1. Bi2Cu2HfO4S2 (I4/mmm): r²SCAN with spin–orbit coupling spin-splitting energy ΔE (VB) 0.00 meV, α (VB spin splitting) 0.00 eV Å, conduction band spin-splitting energy 0.00 meV, k-linear conduction-band spin-splitting coefficient 0.00 eV Å
2. PbHoCuSe3 (Pnma): r2SCAN meta-GGA (remark: 4f levels left out) hull distance 0.0 meV per atom, density 7.72 g/cm^3, E_form (SOC) -1.152 eV/atom; vs expt.: PbHoCuSe3 (orthorhombic): density 7.806 g/cm³ (X-ray)
3. CaYPtZn (Amm2): r2SCAN meta-GGA (remark: metallic, and in good metals electrons carry most of the heat) Pugh's ratio B/G 2.76, compressional wave velocity 3.75 km s⁻¹, shear-wave speed cs 1.85 km s⁻¹, Debye velocity 2.08 km s⁻¹, ΘD 217 K, κL,min 0.51 W/(m·K)
4. NiCuBi2 (P-3m1), (11-21) surface, no spin: r2SCAN meta-GGA specific surface energy 0.7 J/m^2